We ran r²SCAN+rVV10 on MnN2S2 [No. 2] and found that its average Bader volume per Mn atom is 8.9 Å3, its average Bader volume per N atom is 17.1 Å3 and its average Bader volume per S atom is 24.8 Å3.

We ran DFT-r2SCAN on Fe2IrSc6 [No. 71] and found that its average Bader volume per Sc atom is 14.2 Å3, its average Bader volume per Fe atom is 25.3 Å3 and its average Bader volume per Ir atom is 38.2 Å3.

We ran r²SCAN+rVV10 on RbGeSbS4 [P21/c] and found that its average Bader volume per Rb atom is 28.9 Å3, its average Bader volume per Ge atom is 12.6 Å3, its average Bader volume per Sb atom is 22.9 Å3 and its average Bader volume per S atom is 31.9 Å3.

We ran DFT-r2SCAN on FeRuTi6 [No. 139] and found that its average Bader volume per Ti atom is 14.0 Å3, its average Bader volume per Fe atom is 17.5 Å3 and its average Bader volume per Ru atom is 22.3 Å3.

When LaY2Pt2AgIn3 [Amm2] is calculated with DFT-r2SCAN, the average Bader volume per La atom is 21.3 Å3, the average Bader volume per Y atom is 16.0 Å3, the average Bader volume per Pt atom is 29.1 Å3, the average Bader volume per Ag atom is 22.8 Å3 and the average Bader volume per In atom is 23.9 Å3.

When Ni2RuV [No. 123] is calculated with DFT-r2SCAN, the average Bader volume per V atom is 9.0 Å3, the average Bader volume per Ni atom is 11.4 Å3 and the average Bader volume per Ru atom is 15.3 Å3.

We ran DFT-r2SCAN on Na2S4O6·2H2O [No. 5] and found that its average Bader volume per Na atom is 8.5 Å3, its average Bader volume per H atom is 2.3 Å3, its average Bader volume per S atom is 16.2 Å3 and its average Bader volume per O atom is 18.3 Å3.

When Li2O6TeW [No. 14] is calculated with DFT-r2SCAN, the average Bader volume per Li atom is 3.2 Å3, the average Bader volume per W atom is 9.3 Å3, the average Bader volume per Te atom is 17.4 Å3 and the average Bader volume per O atom is 14.8 Å3.

When IrNa4O4 [No. 87] is calculated with DFT-r2SCAN, the average Bader volume per Na atom is 8.3 Å3, the average Bader volume per Ir atom is 22.1 Å3 and the average Bader volume per O atom is 15.8 Å3.

We ran DFT-r2SCAN on CoFeIr3 [No. 160] and found that its average Bader volume per Fe atom is 10.2 Å3, its average Bader volume per Co atom is 10.2 Å3 and its average Bader volume per Ir atom is 15.3 Å3.

We ran DFT-r2SCAN on ordered Pt3In0.75Al0.25 [No. 123] and found that its average Bader volume per Pt atom is 17.5 Å3, its average Bader volume per In atom is 12.7 Å3 and its average Bader volume per Al atom is 5.1 Å3.

When Sc2ZrPt3 [Cmmm] is calculated with DFT-r2SCAN, the average Bader volume per Sc atom is 10.2 Å3, the average Bader volume per Zr atom is 12.9 Å3 and the average Bader volume per Pt atom is 25.1 Å3.

We ran r²SCAN+rVV10 on C15H13N3O4 [No. 4] and found that its average Bader volume per C atom is 10.1 Å3, its average Bader volume per H atom is 5.8 Å3, its average Bader volume per O atom is 15.5 Å3 and its average Bader volume per N atom is 11.1 Å3.

When CsNaHgCl4 [P21/m] is calculated with r²SCAN+rVV10, the average Bader volume per Cs atom is 37.4 Å3, the average Bader volume per Na atom is 9.8 Å3, the average Bader volume per Hg atom is 24.4 Å3 and the average Bader volume per Cl atom is 34.5 Å3.

When P4Pd7Y3 [No. 12] is calculated with DFT-r2SCAN, the average Bader volume per Y atom is 14.2 Å3, the average Bader volume per Pd atom is 17.3 Å3 and the average Bader volume per P atom is 17.4 Å3.

We ran DFT-r2SCAN on Ca5N5Np [No. 12] and found that its average Bader volume per Ca atom is 13.4 Å3, its average Bader volume per Np atom is 15.7 Å3 and its average Bader volume per N atom is 17.2 Å3.

We ran DFT-r2SCAN on AuIrLa2Zn4 [No. 38] and found that its average Bader volume per La atom is 21.8 Å3, its average Bader volume per Ir atom is 24.8 Å3, its average Bader volume per Au atom is 24.5 Å3 and its average Bader volume per Zn atom is 17.0 Å3.

We ran DFT-r2SCAN on N6Ti5Zn [No. 12] and found that its average Bader volume per Zn atom is 8.0 Å3, its average Bader volume per Ti atom is 7.7 Å3 and its average Bader volume per N atom is 11.4 Å3.

We ran r²SCAN+U on Ba2UCmO6 [No. 225] and found that its average Bader volume per Ba atom is 25.6 Å3, its average Bader volume per U atom is 14.8 Å3, its average QTAIM atomic volume of Cm is 16.4 Å3 and its average Bader volume per O atom is 15.4 Å3.

We ran DFT-r2SCAN on AlFO4Sr3 [No. 140] and found that its average Bader volume per Sr atom is 15.9 Å3, its average Bader volume per Al atom is 3.5 Å3, its average Bader volume per O atom is 15.8 Å3 and its average Bader volume per F atom is 12.8 Å3.

We ran r²SCAN+rVV10 on Ba2GaS5Sb [No. 36] and found that its average Bader volume per Ba atom is 25.6 Å3, its average Bader volume per Ga atom is 12.9 Å3, its average Bader volume per Sb atom is 21.1 Å3 and its average Bader volume per S atom is 29.8 Å3.

When La3PtCu3 [Imm2] is calculated with DFT-r2SCAN, the average Bader volume per La atom is 24.9 Å3, the average Bader volume per Pt atom is 26.1 Å3 and the average Bader volume per Cu atom is 22.1 Å3.

We ran DFT-r2SCAN on Pd6Pt2Bi [C2/m] and found that its average Bader volume per Pd atom is 15.3 Å3, its average Bader volume per Pt atom is 17.5 Å3 and its average Bader volume per Bi atom is 17.1 Å3.

When BiGa3La2Pt4 [No. 115] is calculated with DFT-r2SCAN, the average Bader volume per La atom is 21.7 Å3, the average Bader volume per Pt atom is 24.6 Å3, the average Bader volume per Ga atom is 14.5 Å3 and the average Bader volume per Bi atom is 23.0 Å3.

When Ag4Au4Ba3 [No. 71] is calculated with DFT-r2SCAN, the average Bader volume per Ba atom is 27.2 Å3, the average Bader volume per Ag atom is 24.3 Å3 and the average Bader volume per Au atom is 29.4 Å3.

We ran DFT-r2SCAN on Y2PdAu [P4/mmm] and found that its average Bader volume per Y atom is 15.6 Å3, its average Bader volume per Pd atom is 27.9 Å3 and its average Bader volume per Au atom is 29.9 Å3.

When Ag2F6Sn [No. 136] is calculated with DFT-r2SCAN, the average Bader volume per Ag atom is 20.8 Å3, the average Bader volume per Sn atom is 9.4 Å3 and the average Bader volume per F atom is 15.8 Å3.

We ran DFT-r2SCAN on AlIr2LaNb [No. 119] and found that its average Bader volume per La atom is 20.8 Å3, its average Bader volume per Nb atom is 15.1 Å3, its average Bader volume per Ir atom is 28.3 Å3 and its average Bader volume per Al atom is 7.2 Å3.

We ran DFT-r2SCAN on SrRh2Zn2 [I4/mmm] and found that its average Bader volume per Sr atom is 18.0 Å3, its average Bader volume per Rh atom is 23.1 Å3 and its average Bader volume per Zn atom is 15.2 Å3.

When SnTeY2 [No. 166] is calculated with r²SCAN+rVV10, the average Bader volume per Y atom is 17.3 Å3, the average Bader volume per Sn atom is 42.4 Å3 and the average Bader volume per Te atom is 42.3 Å3.

We ran DFT-r2SCAN on Ca2Ir7Al12 [P-6] and found that its average Bader volume per Ca atom is 13.4 Å3, its average Bader volume per Ir atom is 33.9 Å3 and its average Bader volume per Al atom is 6.4 Å3.

When BiSnZr6 [No. 200] is calculated with DFT-r2SCAN, the average Bader volume per Zr atom is 19.9 Å3, the average Bader volume per Sn atom is 30.6 Å3 and the average Bader volume per Bi atom is 31.5 Å3.